First-principles data

[DFT-HSE06] zinc-blende gallium monophosphide, wavelength: 689: index of refraction at λ = 689 nm (HSE06) = 3.02, double refraction at 689 nm calculated from HSE06 hybrid-functional bands = 0.000